When NOBr (P21/c, no. 14) is calculated with r²SCAN+rVV10, the electron effective mass me* at 6° from c is 1.1 m_0, the effective electron mass in the b direction is 3.2 m_0 and the electron effective mass m* along a direction tilted 6° from the reciprocal axis a* is 4.6 m_0.

When nickel rhodium selenide (NiRhSe6) (P-1, no. 2) is calculated with r²SCAN, the electron effective mass me* at 11° from c is 1.2 m_0, the effective electron mass along a direction 21° from [010] is 2.5 m_0 and the electron effective mass m* along a direction tilted 21° from the reciprocal axis a* is 3.5 m_0.

We ran r²SCAN on K2SmTbO4 (P2/m) and found that its me* (12° from [10−1]) is 0.66 m_0 and its effective electron mass m*e (⊥ to that direction) is 0.75 m_0.

When strontium yttrium plutonium nitride (Sr3Y2PuN6) (C2/m, no. 12) is calculated with r²SCAN, the electron m* at 17° relative to the a axis is 4.0 m_0, the effective electron mass in the b direction is 5.2 m_0 and the electron effective mass along a direction 17° from the reciprocal axis c* is 11 m_0.

We ran r²SCAN+rVV10 on scandium selenide (Sc2Se3) (P-3m1, no. 164) and found that its in-plane electron effective mass m*ab is 0.58 m_0 and its conduction-band effective mass along c is 0.72 m_0.

When sodium strontium phosphide (Na4Sr3P4) (Immm, no. 71) is calculated with r²SCAN, the effective electron mass in the b direction is 0.27 m_0, the a-axis electron effective mass is 0.83 m_0 and the conduction-band effective mass along c is 16 m_0.

When Rb2(H6TeO6)(SO4) (P21/c, no. 14) is calculated with r²SCAN, the electron effective mass me* at 14° from c is 0.87 m_0 and the effective electron mass m*e (⊥ to that direction) is 0.95 m_0.

We ran r²SCAN+rVV10 on NaAs4O6At (P6/mmm, no. 191) and found that its in-plane electron effective mass m*ab is 0.39 m_0 and its conduction-band effective mass along c is 0.73 m_0.

We ran r²SCAN+rVV10 on AgSbO(SeO3)2 (Cmcm, no. 63) and found that its conduction-band effective mass along c is 0.82 m_0, its a-axis electron effective mass is 1.5 m_0 and its effective electron mass in the b direction is 4.0 m_0.

When lithium magnesium neptunium oxide (Li3Mg2NpO6) (C2/m, no. 12) is calculated with r²SCAN, the electron m* at 3° relative to the a axis is 5.6 m_0 and the effective electron mass in the b direction is 7.0 m_0.

When MgZn6Mn12O24 (P1) is calculated with r²SCAN+U, the me* (7° from [110]) is 2.1 m_0 and the me* (9° from [1−10]) is 4.5 m_0.

When Pb4RhSb3O13 (R3m, no. 160) is calculated with r²SCAN, the in-plane electron effective mass m*ab is 0.33 m_0 and the conduction-band effective mass along c is 0.30 m_0.

We ran r²SCAN+rVV10 on C9H6BrClS (P21/c, no. 14) and found that its electron effective mass me* at 4° from c is 9.4 m_0, its electron effective mass m* along a direction tilted 4° from the reciprocal axis a* is 15 m_0 and its effective electron mass in the b direction is 21 m_0.

We ran r²SCAN+rVV10 on Ca4Bi2Te (I-42d) and found that its in-plane electron effective mass m*ab is 1.5 m_0 and its conduction-band effective mass along c is 1.4 m_0.

We ran r²SCAN on copper zinc vanadium oxide (CuZnV2O7) (C2, no. 5) and found that its conduction-band effective mass along c is 2.1 m_0, its effective electron mass in the b direction is 3.0 m_0 and its me* (⊥ bc) is 12 m_0.

We ran r²SCAN on Rb2CoPu3O12 (R-3m) and found that its in-plane electron effective mass m*ab is 2.4 m_0 and its conduction-band effective mass along c is 1.2 m_0.

We ran r²SCAN on lead aluminum plutonium oxide (PbAlPuO6) (P-31c, no. 163) and found that its in-plane electron effective mass m*ab is 38 m_0 and its conduction-band effective mass along c is 9.3 m_0.

When PbTiSiO5 (C2/c, no. 15) is calculated with r²SCAN, the electron effective mass me* at 2° from c is 0.85 m_0, the electron effective mass m* along a direction tilted 2° from the reciprocal axis a* is 14 m_0 and the effective electron mass in the b direction is 21 m_0.

We ran r²SCAN on YBe3As3 (R-3) and found that its in-plane electron effective mass m*ab is 0.36 m_0 and its conduction-band effective mass along c is 1.0 m_0.

We ran r²SCAN+rVV10 on cadmium neptunium bromide (CdNpBr6) (C2/m, no. 12) and found that its electron effective mass me* at 8° from c is 9.8 m_0 and its electron effective mass m* along a direction tilted 8° from the reciprocal axis a* is 31 m_0.

We ran r²SCAN+rVV10 on TlAgI2 (I4/mcm) and found that its in-plane electron effective mass m*ab is 0.57 m_0 and its conduction-band effective mass along c is 0.32 m_0.

When rubidium neptunium tin telluride (RbNpSnTe3) (P21/m, no. 11) is calculated with r²SCAN+rVV10, the effective electron mass in the b direction is 0.14 m_0, the a-axis electron effective mass is 0.77 m_0 and the electron effective mass perpendicular to the ab plane is 8.6 m_0.

We ran r²SCAN+rVV10 on Ca2Ag3USe6 (C2/m) and found that its effective electron mass in the b direction is 1.8 m_0, its electron effective mass along a direction 18° from the reciprocal axis c* is 2.4 m_0 and its electron m* at 18° relative to the a axis is 9.4 m_0.

We ran r²SCAN+U on Co(SO4)2 (P1, no. 1) and found that its me* (23° from [111]) is 34 m_0.